DFT results

HSE06 predicts that CrSn2 (space group P6_222, hexagonal) (biaxially strained by +1.5% in the (0001) plane, cell otherwise fixed) has a magnetic moment of 1.21 μB/atom.
HSE06 predicts that Ca2BiSbO6 (space group P2_1/c, monoclinic) has a theoretical least direct gap of 4.11 eV and a theoretical band gap with spin-orbit coupling of 3.12 eV.
r2SCAN+rVV10 predicts that cubic MgPd(110)/ferroelectric orthorhombic ZrO2(110), fit 2 has a shortest distance across of 2.01 Å and an interface dipole of 1.29 eV.
r2SCAN with spin–orbit coupling gives AgCuIn2Te4 (space group I-42m, tetragonal) (remark: The undoped crystal's own electrons and holes change the coefficient by 10 μV/K or more up to 10¹⁸ per cm³ at 300 K, up to 10¹⁹ at 600 K and up to 10²⁰ at 900 K, and the second set's often at heavier doping and lower temperature too. Those values, of which some even have their sign reversed, hang on the gap, and on giving electrons and holes the same relaxation time. r2SCAN usually makes a gap too narrow. HSE06 gives these bands a gap of 0.52 eV) a undoped Seebeck coefficient (300 K) of -146 μV/K, a undoped Seebeck coefficient (600 K) of -130 μV/K and a undoped Seebeck coefficient (900 K) of -116 μV/K.
r2SCAN predicts that SrHg2 (space group Imma, orthorhombic) has a mean Bader basin volume (Sr) of 20.6 Å³ and a mean Bader basin volume (Hg) of 32.5 Å³.
r2SCAN shifted to the HSE06 gap with spin–orbit coupling gives K5NpO6 (space group C2/m, monoclinic) a refractive index at 589 nm (at 12° from a) of 1.82, a refractive index at 589 nm (along b) of 1.83 and a refractive index at 589 nm (at 33° from c) of 1.84.
r2SCAN predicts that Hf4Zr2Ga3N3 (space group C2/c, monoclinic) has a mean Bader basin volume (Hf) of 13.8 Å³, a mean Bader basin volume (Zr) of 14.2 Å³, a mean Bader basin volume (Ga) of 22.5 Å³ and a mean Bader basin volume (N) of 12.0 Å³.
r2SCAN gives V12MoGe3 (space group Pmmm) a field gradient Vzz (Mo) of -3.88 ×10²¹ V/m², a field gradient's asymmetry (Mo) of 0.75, a quadrupole coupling size (Mo) of 2.06 MHz and a highest NQR line (Mo) of 0.569 MHz.
DD-r2SCANH gives bromine substituting for iodine (site 4 of 5) in Cs2Hg3I8 (space group P1, triclinic) (1/16 substitution) a theoretical widest gap near the Fermi level of 3.315 eV and a theoretical gap between filled and empty levels of 3.315 eV.
r2SCAN predicts that MgP (space group P4_2/mnm, tetragonal) (300 K) has a lattice thermal conductivity (a) of 12 W/(m K), a lattice thermal conductivity (b) of 12 W/(m K) and a lattice thermal conductivity (c) of 15 W/(m K).
r2SCAN+rVV10 predicts that NiMnTe4 (space group P2/m, monoclinic) has a magnetisation of 0.27 T and a spin polarisation at Fermi level of 47 %.
MACE-MPA-0 (machine-learned potential) gives Ti3Ge (space group Cmcm, orthorhombic) a lowest optical phonon at the zone centre (negative if imaginary) of 108.2 cm⁻¹.
r2SCAN gives Nd3NbO7 (space group Cmcm) an electron mass (along c) of 0.95 m_e and an electron mass (along a) of 27 m_e.
r2SCAN predicts that La2RuZn2 (space group C2/m, monoclinic) has an electrons per atom (filled shells, Zn 3d) of 9.9 and a band centre from the Fermi level (filled shells, Zn 3d) of -7.24 eV.
r2SCAN+U predicts that Li2UPuBr8 (space group P2/m, monoclinic) has a volume of 32.0 Å³/atom.
rev-vdW-DF2 predicts that PdSiS3 (space group Pmma, orthorhombic) has a formation energy of -0.55 eV/atom.